{"compound": "Rb₂SrCdAs₂", "space_group": "P4̄m2", "method": "r2SCAN meta-GGA", "V/N [A^3/atom]": 34}